[r²SCAN+rVV10] K2CuSb (space group Cmcm): NN Cu–Sb separation = 2.49 Å, shortest K–K distance = 3.51 Å
[r2SCAN meta-GGA] Al18AsN17 (space group Fmm2), neutral N vacancy, N-rich: E_f = 5.08 eV
[PET-MAD-S 1.6 (machine-learned potential)] IrB (space group Pnma), (010) surface, 3.8 Å film: surface energy per unit area = 2.49 J/m2
[r²SCAN with HSE06 band edges] xenotime YPO4 (space group I41/amd, no. 141), Hf_Y: (+1/0) level relative to the valence band maximum = 5.95 eV, (+1/0) level's depth below the conduction band minimum = 1.87 eV, (0/-1) level relative to the valence band maximum = 7.42 eV, (0/-1) level's depth below the conduction band minimum = 0.40 eV
[MS-PBEl] Zr4PtGa (space group I422, no. 97): ΔE_f = -0.66 eV/atom
[r2SCAN meta-GGA] Ca2Pd12P7 (space group P-3, no. 147): bulk modulus B_0 = 142 GPa
[DSH] Pb2AlNbO6 (space group Fm-3m, no. 225): calculated E_g = 4.52 eV
[r2SCAN meta-GGA] TiNiRuIr (space group Pmmm, no. 47) (remark: metallic, and in good metals electrons carry most of the heat): bulk-to-shear modulus ratio = 2.01, speed of sound (longitudinal) = 5.94 km s⁻¹, v_t = 3.25 km s⁻¹, average acoustic velocity = 3.62 km s⁻¹, Θ_D = 456 K, minimum lattice thermal conductivity κ_min = 1.2 W/m-K